First-principles data

1T-SnS$_2$, $\mathrm{O_{S}}$
functional: HSE06 hybrid DFT
(0/+2) transition level above the valence band: 0.14 eV
(0/+2) transition level below the conduction band: 2.18 eV

monoclinic Li$_3$NbO$_4$ (P2/c), $\mathrm{F_{O}}$, site 4g at 0.26 0.14 0.02
functional: r2SCAN with HSE06 band edges
(0/+1) donor level above the valence band: 4.07 eV

rhombohedral Zn$_3$In$_2$Se$_6$ (R3), $\mathrm{Se_{i}}$
functional: r2SCAN+rVV10 with HSE06 band edges
(0/+1) donor level above the valence band: 0.58 eV
(0/+1) donor level below the conduction band: 1.30 eV

a-Sc$_2$O$_3$, $\mathrm{Hf_{Sc}}$, mean over sites
functional: HSE06 hybrid DFT
remark: this method failed its lab check; a learned potential made the glass; the carrier often lies away from the defect
(-1/+1) transition level above the valence band: 4.88 eV
(-1/+1) transition level below the conduction band: 0.60 eV

tetragonal Ag$_5$(PO$_4$)Se (P4/nmm), $\mathrm{Cl_{O}}$
functional: HSE06 hybrid DFT
remark: further charges may be stable
(0/+1) donor level above the valence band: 1.33 eV
(0/+1) donor level below the conduction band: 0.02 eV

Ca5(BO3)3F (Cm), interstitial H
functional: HSE06 hybrid DFT
(-1/+1) transition level above the valence band: 3.57 eV
(-1/+1) transition level below the conduction band: 2.47 eV

4H-SiC, ($\mathrm{Ti_{Si}}$–$\mathrm{Be_{Si}}$) defect complex
functional: HSE06 hybrid DFT
(-1/0) acceptor level above the valence band: 0.43 eV
(-1/0) acceptor level below the conduction band: 2.71 eV
(-2/-1) double acceptor level above the valence band: 1.04 eV
(-2/-1) double acceptor level below the conduction band: 2.10 eV

tetragonal HfSiO$_4$ (I4$_1$/amd), $\mathrm{P_{Si}}$
functional: PBE0
remark: some electrons of P_Si(-3) may be the host's own; some electrons of P_Si(-5) may be the host's own; P_Si(-5) may not be converged
(-5/-3) transition level above the valence band: 7.28 eV

SrZnAsF (P4/nmm), Li on Sr's site
functional: HSE06 hybrid DFT
(-1/0) acceptor level above the valence band: 0.04 eV
(-1/0) acceptor level below the conduction band: 1.46 eV

monoclinic HfO$_2$, $\mathrm{Si_{Hf}}$
functional: DD-RSH-CAM
(-1/0) acceptor level above the valence band: 5.09 eV
(-1/0) acceptor level below the conduction band: 1.77 eV
(-2/-1) double acceptor level above the valence band: 5.64 eV
(-2/-1) double acceptor level below the conduction band: 1.23 eV

1T-ZrSe2 (P-3m1), N on Se's site
functional: r2SCAN+rVV10 with HSE06 band edges
(-1/0) acceptor level above the valence band: 0.01 eV
(-1/0) acceptor level below the conduction band: 0.96 eV

scheelite CaWO$_4$, $\mathrm{Ca_{W}}$
functional: HSE06 hybrid DFT
(-1/0) acceptor level above the valence band: 2.20 eV
(-1/0) acceptor level below the conduction band: 3.49 eV
(-2/-1) double acceptor level above the valence band: 2.59 eV
(-2/-1) double acceptor level below the conduction band: 3.10 eV
(-4/-2) transition level above the valence band: 2.86 eV
(-4/-2) transition level below the conduction band: 2.83 eV